Calculated properties

Crystal, Symmetry, Functional, Bulk modulus K [GPa]
WMoSe3S, P-6m2, r2SCAN+rVV10, 53
Ca₇Ni₁₃, Cmcm, r2SCAN, 89